Simulation summary

Crystal & Symmetry & Method & μ_0M_s [T] & Electron spin polarisation at ε$_F$ [%] \\
\hline
triclinic Ag$_6$CoF$_{12}$ & P-1 & r2SCAN+U & 0.043 & 100 \\